DFT (r2SCAN) predicts that rhombohedral YMo (R3̄m) has a magnetic moment of 0.00 μB/formula unit.
DFT (r2SCAN) predicts that trigonal Sc₃Hf₂B₄N₃ (P3m1) has a total magnetic moment of 0.00 μB per formula unit.
DFT (PBEsol) predicts that monoclinic Lu₄AgCu₃O₁₂ (Pm) has a net moment of 0.00 μB/formula unit.
DFT (r2SCAN) gives CaSnSe2 (R-3m) a total magnetic moment per formula unit of 0.00 μB.